First-principles data

According to HISS, CaSr7P4 (R3m) has a cell volume V (hexagonal axes) of 1520 Å³ and a number of formula units Z of 3. According to PBEsol, InCuAuNi (P42/mmc) has a cell volume V (8 atoms) of 116.4 Å³. According to PBEsol, double perovskite TaAlSr2O6 has a cell volume V of 470.5 Å³ and a number of formula units Z of 4. At the rev-vdW-DF2 level, Bi2Se2S (R3m) shows a cell volume V (hexagonal axes) of 419.6 Å³, a number of atoms in the cell of 15 and a volume per atom of 27.97 Å³. At the BEEF-vdW level, Zn2MoO4(TeO3) (P21) shows a cell volume V (22 atoms) of 337.5 Å³. At the PET-OMat-S (machine-learned potential) level, SnGa2Pt9 (P-3m1) shows a cell volume V (Z = 1) of 189.5 Å³ and a volume per atom of 15.79 Å³. At the r2SCAN level, Ti2HfSi3 (C2/c) shows a cell volume V (24 atoms) of 372.8 Å³ and a volume per atom of 15.53 Å³. According to mBEEF, WNbGe (P4/nmm) has a cell volume V of 96.58 Å³ and a number of atoms in the cell of 6. According to r2SCAN, InNi2Ti2 (P4/mbm) has a cell volume V (10 atoms) of 147.7 Å³ and a volume per atom of 14.77 Å³. According to PBEsol, WTiGe (R3m) has a cell volume V (hexagonal axes, 9 atoms) of 141.1 Å³. According to PBEsol, CSi5 (I-4m2) has a cell volume V of 196.3 Å³ and a number of atoms in the cell of 12. According to MACE-MPA-0 (machine-learned potential), Cd3Sn3S2Te4 (Pm) has a cell volume V of 365.3 Å³, a number of formula units Z of 1 and a volume per atom of 30.45 Å³.